Formula & Symmetry & Method & Result \\
\hline
Ba2CaAl2Ge2 & Immm & r²SCAN & unscreened intraband plasma energy 2.10 eV; lowest principal unscreened plasma frequency 0.71 eV; position of the lowest plasmon resonance 10.77 eV; solar absorptance of an opaque sample 57 %; luminous transmittance of a 10 nm thick film 28 %; hyperbolic bandwidth 0.22 eV \\
cubic HfPdZnIn & F-43m & r²SCAN & unscreened intraband plasma energy 5.25 eV; position of the lowest plasmon resonance 13.19 eV; interband absorption edge 0.67 eV; quasi-static Q$_{LSPR}$ (−ε$_1$/ε$_2$) at 633 nm 0.03; solar absorptance of an opaque sample 46 %; luminous transmittance of a 10 nm thick film 31 % \\